r²SCAN gives PdCuAg₄ (C2/m, no. 12) an EFG Vzz (Pd) of 0.96 ×10²¹ V/m², a quadrupole asymmetry parameter for palladium of 0.66, a magnitude of CQ(Pd) of 15.3 MHz, a position of the highest-frequency peak in the palladium NQR spectrum of 4.28 MHz, an EFG Vzz (Cu) of -1.52 ×10²¹ V/m² and a quadrupole asymmetry parameter for copper of 0.03.
r²SCAN predicts that TbCl₂F (C2/c, no. 15) has a dNN(Tb–F) of 2.17 Å and a dNN(Tb–Cl) of 2.80 Å.
r²SCAN predicts that Ca3Fe2C2H (I-4m2) has a formation energy from the elements of -0.02 eV/atom.
r²SCAN shifted to the HSE06 gap gives Pb₃P₆O₆N₈ (P3̄, no. 147) a direct absorption edge (α = 1 μm⁻¹) of 4.94 eV, a theoretical offset of the absorption onset above the band gap of 0.92 eV, a direct absorption edge (α = 10 μm⁻¹) of 5.32 eV, a direct contribution to the absorption coefficient at 589 nm of 0.00 per μm and an ideal solar cell efficiency η (thickness L = 0.5 μm, direct absorption) of 0.0 %.
r²SCAN+rVV10 predicts that the Co₂FeAl (110)/Zr₅Al₃C (101̄0) interface has an ideal work of separation (W_sep) of 3.65 J m⁻², a minimum distance across the interface d_min of 2.39 Å and a Φ(Co₂FeAl) − Φ(Zr₅Al₃C) of 0.126 eV.
PBEsol + SOC gives Ca₂Pt₃Zn (R3̄m, no. 166) a plasma frequency of 3.5 eV, a r.m.s. band velocity at the Fermi level of 0.52 ×10⁶ m/s, a total DOS at the Fermi level (both spins) of 0.31 per eV per atom, an electron-phonon interaction constant λel-ph of 0.19, a transport e-ph coupling strength (λtr) of 0.20 and a phonon energy at which the cumulative transport electron-phonon coupling reaches half its total of 12 meV.
MACE-MPA-0 (machine-learned potential) predicts that Cd2Zn2SSe3 (R3m) has an elastic stiffness c44 of 13.91 GPa, a VRH Poisson's ratio of 0.337, a polycrystalline P-wave velocity of 3.765 km/s, a transverse wave speed cT in a polycrystalline solid of 1.868 km/s and a Debye temperature from elastic constants of 211.0 K.
PBEsol0 predicts that GaAl₂P₂As (Imm2, no. 44) has a theoretical electronic band gap of 2.71 eV.
HSE predicts that B on N's site in h-BN (P63/mmc) (remark: shallow levels aren't counted) has a minimum stable charge of -2 e.
HSE predicts that Li₂HoSbS₄ (P2/m, no. 10) (remark: 4f levels left out) has a theoretical direct gap Eg^dir of 2.43 eV, a theoretical band-gap energy (incl. SOC) of 1.97 eV and a theoretical SOC-corrected minimum direct gap of 2.38 eV.
r²SCAN predicts that Nb4GaC2S (P-6m2) has a plasma energy ħω_p of 4.51 eV, a √⟨v_F²⟩ of 5.72 ×10⁵ m/s, a ρλ of 14.7 ×10⁻¹⁶ Ω m², a ħω_p,min of 1.90 eV, a maximum plasma frequency of 5.35 eV and a resistivity–mean free path product along the best axis of 10.6 ×10⁻¹⁶ Ω m².
r²SCAN+U+rVV10 gives BiNi₂AlO₆ (Imma, no. 74) an atomic volume of 11.5 Å³ per atom.
r²SCAN with HSE06 band edges gives nickel substituting for magnesium in BaMg(CO₃)₂ (R3̄, no. 148) (growth conditions most conducive to defect formation) a charge-state +1 formation energy (EF at the VB maximum) of -0.45 eV, a charge-state 0 formation energy (EF at the VB maximum) of 0.46 eV, a charge-state -1 formation energy (EF at the VB maximum) of 5.36 eV and a charge-state -2 formation energy (EF at the VB maximum) of 10.44 eV.
r²SCAN+rVV10 shifted to the HSE06 gap gives Fr₂NaLaBr₆ (Fm3̄m, no. 225) a refractive index n (λ → ∞) of 1.75, an ε_inf of 3.08, a refractive index at 589 nm of 1.79, a V-number of 34, a direct absorption edge (α = 1 μm⁻¹) of 5.54 eV and a theoretical offset of the absorption onset above the band gap of 0.08 eV.
r²SCAN gives Ti₆MoRh₅ (Cmmm, no. 65) a L* value of 80, a redness (a*) of -1, a CIELAB yellow-blue coordinate b* of 1 and a C* of 1.
r²SCAN gives Fe₄SnAs₁₂ (Im3̄, no. 204) a ⟨q_Bader⟩(Fe) of 0.38 e, a ⟨q_Bader⟩(Sn) of 0.77 e and a ⟨q_Bader⟩(As) of -0.19 e.
r²SCAN+rVV10 gives KCuAu2S2 (C2/m) an E_hull of 34 meV per atom, a cohesive energy per atom of 3.64 eV/atom, a volumetric mass density of 6.44 g/cm3 and a formation energy per atom including spin-orbit coupling of -0.488 eV/atom.
r²SCAN+rVV10 gives ordered Hg₀.₅Cd₀.₅Te (Pmn2₁, no. 31) a K0 of 43 GPa.
r²SCAN gives YHgTl (P3̄m1, no. 164) an interband contribution to ε2 at 3 eV of 17 and an interband contribution to ε2 at 5 eV of 5.5.
r²SCAN gives fergusonite LaNbO4 (C2/c) a hole effective mass at 3 degrees from the direction perpendicular to the ab plane of 1.4 m₀, an effective hole mass along a direction 3° from the a axis of 2.5 m₀ and an effective mass of holes in the b direction of 3.6 m₀.
r²SCAN gives Sr5Si2N6 (C2/m) a formation energy from the elements of -1.18 eV/atom.
r²SCAN gives Pd₄Cu₂Ag (R3̄m, no. 166) an EFG Vzz (Cu) of -1.85 ×10²¹ V/m², a quadrupole asymmetry parameter for copper of 0.00, a magnitude of CQ(Cu) of 9.84 MHz, a position of the highest-frequency peak in the copper NQR spectrum of 4.92 MHz, an EFG Vzz (Ag) of -2.44 ×10²¹ V/m² and a quadrupole asymmetry parameter for silver of 0.00.
r²SCAN gives Hf₂Co₂Pd (P4/mbm, no. 127) an atomic volume of 15.6 Å³ per atom.
r²SCAN+rVV10 predicts that Rb₂SeBr₄ (I4/mmm, no. 139) has an E_hull of 39 meV per atom, a cohesive energy per atom of 2.68 eV/atom and a volumetric mass density of 3.69 g/cm3.